| Compound | Space group | Theory | Remark | Result |
|---|---|---|---|---|
| Ca2MoO4 | C2/m | r2SCAN | - | magnetic moment 0.00 μB per formula unit |
| AlGe2HTe | P3m1 | r2SCAN+rVV10 | - | total spin moment 0.00 μB/formula unit |
| AgBiRuO4 | P-1 | r2SCAN+rVV10 | - | magnetic moment 0.00 μB/formula unit |
| YAuO2 | P6_3/mmc | r2SCAN | - | total magnetic moment per formula unit 0.00 μB |
| NiThN2 | I4/mcm | r2SCAN | - | net magnetic moment 0.00 μB per formula unit |
| Na7Lu3Ti2O12 | P2 | HSE06 | - | total magnetic moment 0.00 μB/formula unit |
| Ca2Si3O8 | C2/m | r2SCAN+rVV10 | - | total magnetic moment 0.00 μB per formula unit |
| YBiCl6 | P-6 | r2SCAN+rVV10 | - | total spin moment 0.00 μB/formula unit |
| TiNbNi14 | P4/mmm | r2SCAN | - | net moment m per formula unit 5.47 μB |
| Cd2Sn7 | P-43m | r2SCAN+rVV10 | - | magnetic moment 0.00 μB per formula unit |
| Re3Tc | P6_3/mmc | r2SCAN | - | net magnetisation 0.00 μB per formula unit |
| Y2NiSiO6 | P2_1/c | HSE06 | the magnetic order is undecided | net moment m per formula unit 0.00 μB |